Computed values

## orthorhombic Sc2GeS5 (Pmmn, #59)
r²SCAN+rVV10 results
unit-cell volume (16 atoms): 342.9 Å³

## Co4NiIrCu2 (P2/m)
DFT (PBEsol) results
unit-cell volume (Z = 1): 89.92 Å³

## InGaAl6N8 (P3m1)
DFT (r2SCAN) results
unit-cell volume: 178.1 Å³
number of formula units Z: 1

## monoclinic NbWHf2O8 (Pm, #6)
MACE-MPA-0 (machine-learned potential) results
unit-cell volume: 152.0 Å³
number of formula units Z: 1
volume per atom: 12.67 Å³